DFT results

## monoclinic Tb2Sc3Si4 (space group P2_1/c)
r2SCAN results
conventional cell volume: 367.9 Å³
number of formula units Z: 2

## trigonal Sn3S2Se4 (space group P3m1)
LDA results
conventional cell volume (9 atoms): 212.2 Å³